Calculations on hole transport in Ba2O5Se (#107) with r²SCAN+SOC (remark: The holes are so heavy that they may hop rather than move in bands, which the calculation assumes) yield a Seebeck coefficient (1e+18 cm⁻³ doping, 300 K) of 721 uV/K, a Seebeck coefficient (1e+19 cm⁻³ doping, 300 K) of 523 uV/K, a Seebeck coefficient (1e+20 cm⁻³ doping, 300 K) of 328 uV/K and a Seebeck coefficient (1e+21 cm⁻³ doping, 300 K) of 153 uV/K. Calculations on CaCu2Pb2Sc (#164) with PET-OMat-S (machine-learned potential) yield a mean atomic volume of 22 Å3/atom.